First-principles data

Hf2MoPtSi2 (Pmn21, no. 31) by PET-MAD-S 1.6 (machine-learned potential) => volume of the conventional unit cell 195.9 Å³, number of formula units Z 2, volume per atom 16.33 Å³
Sn2O(SO4) (ditin(II) oxide sulfate) (P-421c, no. 114) by DFT-r2SCAN => unit-cell volume 1082 Å³, number of formula units Z 8